With r2SCAN, we obtain for PdInF5 (C2/c) a cell volume per atom of 14.6 Å^3/atom.